compound & symmetry & method & result \\
\hline
Ba2AuO2F & R-3m & PET-OMAD-S (machine-learned potential) & cell volume V (hexagonal axes) 396.9 Å³; number of formula units Z 3 \\
Sn$_{2}$Au$_{2}$Ba & P4/nmm, No. 129 & PET-OMat-S (machine-learned potential) & cell volume V 272.4 Å³; number of atoms in the cell 10 \\
MnPr$_{2}$TlTe$_{5}$ & C2/m, No. 12 & DFT (r2SCAN) & unit cell volume (36 atoms) 1321 Å³ \\
Ir$_{2}$MoIn & P4/mmm, No. 123 & PET-MAD-S 1.6 (machine-learned potential) & volume of the unit cell (4 atoms) 63.40 Å³; volume per atom 15.85 Å³ \\
GaInS$_{3}$ & P6$_{3}$/mmc, No. 194 & DFT-PBEsol & unit cell volume 209.1 Å³; number of formula units Z 2 \\
Sn$_{2}$TlIr$_{2}$ & P-3m1, No. 164 & DFT-PBEsol & unit cell volume (5 atoms) 99.73 Å³ \\
Pb$_{5}$Mg$_{2}$S$_{5}$Se$_{2}$ & Cm, No. 8 & DFT (LDA) & unit cell volume (Z = 2) 666.4 Å³ \\
Pt$_{5}$Mo & P-62m, No. 189 & PET-OMAD-S (machine-learned potential) & volume of the conventional unit cell (6 atoms) 89.50 Å³; volume per atom 14.92 Å³ \\
NiAgIr2 & P4/mmm & DFT (LDA) & unit-cell volume 54.27 Å³; number of atoms in the cell 4; volume per atom 13.57 Å³ \\
Ti$_{2}$NbO$_{6}$ & P-3m1, No. 164 & DFT-PBE & conventional cell volume 88.36 Å³; number of atoms in the cell 9 \\
InBAsSb & R3m & DFT (LDA) & volume of the unit cell (hexagonal axes) 244.9 Å³; number of formula units Z 3 \\
Ca$_{2}$RbAsSe & I-4m2, No. 119 & DFT (r2SCAN) & unit cell volume (10 atoms) 406.0 Å³ \\
YScAlN3 & C2/m & hybrid DFT (HSE06) & volume of the conventional unit cell 273.8 Å³; number of atoms in the cell 24 \\
Na2TlInBr4 & P2/m & hybrid DFT (HSE06) & volume of the unit cell (8 atoms) 258.3 Å³ \\
ScGa2AlN4 & P3m1 & PET-OMat-S (machine-learned potential) & unit cell volume 97.45 Å³; number of formula units Z 1 \\
lead selenate (PbSeO$_{4}$) & C2/c, No. 15 & DFT-PBEsol & volume of the conventional unit cell 373.7 Å³; number of atoms in the cell 24 \\